According to HSE06, La4Ti3O12 [R-3] has a volume of the conventional unit cell (hexagonal axes, 57 atoms) of 696.5 Å³.
At the PET-MAD-S 1.6 (machine-learned potential) level, Ta₈Nb₂MoW [I4/mmm] shows a volume of the conventional unit cell of 425.1 Å³, a number of atoms in the cell of 24 and a volume per atom of 17.71 Å³.
According to AM05, Ni₇Al₂Pb₂ [P-6m2] has a volume of the conventional unit cell of 149.0 Å³, a number of atoms in the cell of 11 and a volume per atom of 13.54 Å³.
At the r2SCAN level, Ca₂ZnAl [P4/mmm] shows a volume of the conventional unit cell of 100.1 Å³ and a number of formula units Z of 1.